First-principles data

| Crystal | Symmetry | Method | Result |
|---|---|---|---|
| Pd4Au4Bi | I4/mmm | r²SCAN | unsigned quadrupole coupling constant (QCC) of Bi 232 MHz; highest-frequency Bi NQR line 38.7 MHz |
| YScCTe | P63mc | PET-OMAD-S (machine-learned potential) | min. optical phonon freq. at Γ (imag. as negative) 78.28 cm^-1 |
| Sr3CaMnTi3O12 | Pma2 | HSE | magnitude of the largest Mn magnetic moment within atomic spheres 2.59 μB |
| Cs2RbVBr6 | Fm-3m | r²SCAN+U+rVV10 shifted to the HSE06 gap | refractive index n (λ → ∞) 1.75; ε∞ 3.07; n(589 nm) 1.80; Abbe value 21; direct absorption onset at α = 1 μm⁻¹ 2.97 eV; theoretical onset–gap separation (E_onset − E_gap) 0.10 eV |